First-principles data

When the (101̄0) face of Ni₆Zn₂Ge (nickel zinc germanide) in P6̄2m (t_film = 11.7 Å) is calculated with DFT (r2SCAN), the mean nearest-neighbour (NN) spacing is 2.401 Å, the slab thickness between the outermost nuclei is 9.916 Å and the smallest interatomic separation is 2.353 Å.
We ran DFT (r2SCAN) on In₆S₇ (indium sulfide) in P2₁/m (+1.5% biaxial (001) strain at constant perpendicular cell length) and found that its mean nearest-neighbour (NN) spacing is 2.612 Å, its shortest In–X distance (X in the first shell) is 2.527 Å and its longest In bond length in the first coordination shell is 3.146 Å.
When Be₂CdSe₃ (beryllium cadmium selenide) in Cc (in the Be₂ZnSe₃ lattice) is calculated with hybrid DFT (HSE06), the mean nearest-neighbour (NN) spacing is 2.238 Å and the average distance from the Cd site to its 4 nearest neighbors is 2.566 Å.
When Ag3BiS4 in I-42m (on the lattice of Ag3BiSe4) is calculated with DFT (r2SCAN), the mean nearest-neighbour (NN) spacing is 2.616 Å and the average distance from the S site to its 4 nearest neighbors is 2.640 Å.
When ordered BaHf₀.₅Zr₀.₅O₃ in P4/mmm (-2.4% biaxial (001) strain at constant perpendicular cell length) is calculated with DFT (r2SCAN), the mean nearest-neighbour (NN) spacing is 2.217 Å, the shortest Zr–X distance (X in the first shell) is 2.054 Å and the longest Zr bond length in the first coordination shell is 2.092 Å.
When ZrRuIrSi2 in I-4m2 (on the lattice of ZrRuCoSi2) is calculated with DFT (r2SCAN), the mean nearest-neighbour (NN) spacing is 2.430 Å and the average distance from the Ir site to its 4 nearest neighbors is 2.314 Å.
When the (100) surface of Y2Pd2Cu3 in C2/m (4.4 Å film) is calculated with DFT (r2SCAN), the mean nearest-neighbour (NN) spacing is 2.512 Å, the slab thickness between the outermost nuclei is 2.463 Å and the smallest interatomic separation is 2.381 Å.
We ran DFT (r2SCAN) on the intermetallic ScPtAl(001) surface in Pnma (t_film = 11.3 Å) and found that its mean nearest-neighbour (NN) spacing is 2.562 Å, its slab thickness between the outermost nuclei is 9.924 Å and its smallest interatomic separation is 2.485 Å.
When a 2D sheet of SbVS₄ in P2/m (1 monolayer) is calculated with r2SCAN+D3(BJ), the mean nearest-neighbour (NN) spacing is 2.401 Å, the vertical distance between the top and bottom atoms is 2.837 Å, the cell length a is 3.475 Å and the lattice constant b is 6.269 Å.
When ordered Ge₀.₅SiSn₀.₅C in P3m1 (under +3.6% shear between [11̄00] and [112̄0]) is calculated with DFT (r2SCAN), the mean nearest-neighbour (NN) spacing is 2.045 Å, the shortest Sn–X distance (X in the first shell) is 2.153 Å and the longest Sn bond length in the first coordination shell is 2.218 Å.
When TiP₄ (titanium phosphide) in C2/m (in the VP₄ lattice) is calculated with DFT (r2SCAN), the mean nearest-neighbour (NN) spacing is 2.208 Å and the average distance from the Ti site to its 6 nearest neighbors is 2.396 Å.
When AgPS in Pnma (under +4.5% shear between [010] and [100]) is calculated with hybrid DFT (HSE06), the mean nearest-neighbour (NN) spacing is 2.186 Å, the shortest P–X distance (X in the first shell) is 2.057 Å and the longest P bond length in the first coordination shell is 2.444 Å.